monoclinic InPd8Fe2 (C2/m, No. 12) was studied in r²SCAN, where its electron occupation of the 3d subshell per iron atom equals 6.3, its centroid of the occupied Fe 3d PDOS (EF = 0) equals -3.96 eV, its electron occupation of the 4d subshell per palladium atom equals 9.3, its centroid of the occupied Pd 4d PDOS (EF = 0) equals -2.88 eV, its electron occupation of the 5s subshell per indium atom equals 1.1 and its centroid of the occupied In 5s PDOS (EF = 0) equals -6.29 eV.

orthorhombic Ag2La2Sr (Cmcm, No. 63) was studied in r²SCAN, where its electron occupation of the 5d subshell per lanthanum atom equals 2.5, its centroid of the occupied La 5d PDOS (EF = 0) equals -1.19 eV, its electron occupation of the 4f subshell per lanthanum atom equals 0.1, its centroid of the occupied La 4f PDOS (EF = 0) equals -1.21 eV, its electron occupation of the 4d subshell per silver atom equals 9.8 and its centroid of the occupied Ag 4d PDOS (EF = 0) equals -5.01 eV.

Within r²SCAN+rVV10, rhombohedral SiAsTe3 (R-3, No. 148) is found to have an electron occupation of the 3p subshell per silicon atom of 2.6, an occupied Si 3p band centre relative to the VBM of -5.10 eV, an electron occupation of the 4s subshell per arsenic atom of 2.0, an occupied As 4s band centre relative to the VBM of -10.71 eV, an electron occupation of the 4p subshell per arsenic atom of 2.9 and an occupied As 4p band centre relative to the VBM of -4.13 eV.

Within r²SCAN+rVV10, Ni2SbTe2 (P63/mmc) is found to have an electron occupation of the 3d subshell per nickel atom of 8.9, a centroid of the occupied Ni 3d PDOS (EF = 0) of -2.31 eV, an electron occupation of the 5s subshell per antimony atom of 1.7, a centroid of the occupied Sb 5s PDOS (EF = 0) of -9.97 eV, an electron occupation of the 5p subshell per antimony atom of 3.3 and a centroid of the occupied Sb 5p PDOS (EF = 0) of -4.28 eV.

monoclinic Mg(NO3)2·2H2O (P21/c, No. 14) was studied in r²SCAN+rVV10, where its electron occupation of the 2p subshell per nitrogen atom equals 1.8, its occupied N 2p band centre relative to the VBM equals -7.61 eV, its electron occupation of the 1s subshell per hydrogen atom equals 0.3, its occupied H 1s band centre relative to the VBM equals -6.63 eV, its electron occupation of the 2p subshell per oxygen atom equals 4.7 and its occupied O 2p band centre relative to the VBM equals -3.19 eV.

Within r²SCAN+rVV10, monoclinic C10H4Br2N4S4 (P21/c, No. 14) is found to have an electron occupation of the 2p subshell per carbon atom of 2.6, an occupied C 2p band centre relative to the VBM of -5.41 eV, an electron occupation of the 1s subshell per hydrogen atom of 0.7, an occupied H 1s band centre relative to the VBM of -6.73 eV, an electron occupation of the 2p subshell per nitrogen atom of 3.4 and an occupied N 2p band centre relative to the VBM of -4.07 eV.

Within r²SCAN, monoclinic AgNa5S3 (C2/c, No. 15) is found to have an electron occupation of the 4d subshell per silver atom of 9.9, an occupied Ag 4d band centre relative to the VBM of -2.66 eV, an electron occupation of the 3p subshell per sulfur atom of 5.3 and an occupied S 3p band centre relative to the VBM of -1.27 eV.

tetragonal Al2RhV (P4/mmm, No. 123) was studied in r²SCAN, where its electron occupation of the 3d subshell per vanadium atom equals 4.0, its centroid of the occupied V 3d PDOS (EF = 0) equals -1.72 eV, its electron occupation of the 4d subshell per rhodium atom equals 8.5, its centroid of the occupied Rh 4d PDOS (EF = 0) equals -3.50 eV, its electron occupation of the 3p subshell per aluminum atom equals 2.2 and its centroid of the occupied Al 3p PDOS (EF = 0) equals -4.07 eV.